Simulation summary

Formula & Space group & Functional & Result \\
\hline
Sc$_{2}$RhPt & P4/mmm, No. 123 & r2SCAN & mean Bader charge (Sc) 1.63 e; mean Bader charge (Rh) -1.47 e; mean Bader charge (Pt) -1.79 e \\
PbBAsS$_{4}$ & P2$_{1}$, No. 4 & r²SCAN+rVV10 & mean Bader charge (Pb) 1.08 e; mean Bader charge (B) 1.77 e; mean Bader charge (As) 0.93 e; mean Bader charge (S) -0.95 e \\